First-principles data

Crystal  Symmetry  Case  lab value  Theory  Result
Ag3Te2Tl  C2/m, #12  -  -  r2SCAN+rVV10  ρ 8.24 g/cc; decomposition energy (negative if stable) 3 meV/atom; cohesive energy of the solid 2.97 eV per atom
K4S8SbSc3  C2/m, #12  -  -  r2SCAN+rVV10  ρ 2.97 g/cc; decomposition energy (negative if stable) 15 meV/atom; cohesive energy of the solid 4.48 eV per atom
corundum-type V2O3  R-3c  -  density = 5.0216 g/cm³ (corundum, 298 K, X-ray diffraction), cohesive energy = 6.21 eV per atom (heats of formation)  r²SCAN  ρ 5.02 g/cc; decomposition energy (negative if stable) -38 meV/atom; cohesive energy of the solid 6.23 eV per atom; DOS at EF 0.45 per eV per atom
BiK2NaO4  P2/c, #13  -  -  GGA-PBE  ρ 4.78 g/cc; decomposition energy (negative if stable) 11 meV/atom; cohesive energy of the solid 3.54 eV per atom
vacancy-ordered double perovskite Cl6PtRb2  Fm-3m, #225  -  density = 3.94 g/cm³ (cubic, 291 K), a = 9.9 Å (K2PtCl6 type (J1_1))  r²SCAN  ρ 3.885 g/cc; ⟨dNN⟩ 2.600 Å; a-axis length 9.965 Å; mean bond length between the Pt site and its 6 nearest neighbours 2.335 Å
CsBrCl4  P-1  -  -  r2SCAN+rVV10  ρ 3.16 g/cc; decomposition energy (negative if stable) 14 meV/atom; cohesive energy of the solid 2.20 eV per atom
ClScTe  Cmcm, #63  -  -  r2SCAN+rVV10  ρ 4.16 g/cc; decomposition energy (negative if stable) 38 meV/atom; cohesive energy of the solid 4.56 eV per atom
Ba3BiAs  Pnma  -  -  r²SCAN  ρ 5.07 g/cc; decomposition energy (negative if stable) 1 meV/atom; cohesive energy of the solid 3.51 eV per atom
Cu5O10Sr4  P-1, #2  -  -  r2SCAN+rVV10  ρ 5.30 g/cc; decomposition energy (negative if stable) 23 meV/atom; cohesive energy of the solid 4.79 eV per atom
CrNa2O6Re  P2_1/c, #14  -  -  r2SCAN+U  ρ 5.93 g/cc
As3LuRh6Sb  P-6m2, #187  -  -  GGA-PBEsol  ρ 10.88 g/cc; DOS at EF 0.55 per eV per atom
Al2Pd  Fm-3m, #225  -  -  GGA-PBEsol  ρ 5.22 g/cc; DOS at EF 0.38 per eV per atom
NiPd  P4/nmm, #129  2 + 2 superlattice  -  GGA-PBE  ρ 10.38 g/cc; ⟨dNN⟩ 2.533 Å; a-axis length 2.707 Å; c-axis lattice parameter 7.204 Å; average distance between Pd and its 12 nearest neighbours 2.724 Å; average distance between Ni and its 12 nearest neighbours 2.591 Å
I6O6Tl4  P-1, #2  -  -  r2SCAN+rVV10  ρ 6.67 g/cc; decomposition energy (negative if stable) 41 meV/atom; cohesive energy of the solid 2.73 eV per atom
K11Sb4  Pm-3m, #221  -  -  r²SCAN  ρ 2.53 g/cc; decomposition energy (negative if stable) 41 meV/atom; cohesive energy of the solid 1.82 eV per atom; DOS at EF 0.98 per eV per atom
MgCd2O(OH)4  P-3m1  -  -  r2SCAN+D3  ρ 4.78 g/cc; decomposition energy (negative if stable) 37 meV/atom